Simulation summary

LiCuTi4S8 (F-43m) was studied in PBE, where its unit cell volume (56 atoms) equals 1024 Å³. Ba2O5I (C2) was studied in vdW-DF3-opt1, where its volume of the conventional unit cell equals 329.5 Å³ and its number of formula units Z equals 2.